First-principles data

cubic W3Ni intermetallic (Pm-3m, No. 221) by PET-OMat-S (machine-learned potential) -> unit cell volume 59.51 Å³, number of formula units Z 1, volume per atom 14.88 Å³